Computed values

| Formula | Symmetry | Method | Result |
|---|---|---|---|
| monoclinic FeMnCuTe3 | P2_1/m, #11 | r2SCAN+rVV10 | bulk modulus B 26 GPa |
| monoclinic VTi2Se4 | Cm, #8 | r²SCAN | volume dependence of the magnetic moment, ∂ln m/∂ln V 0.98; hydrostatic bulk modulus 65.7 GPa |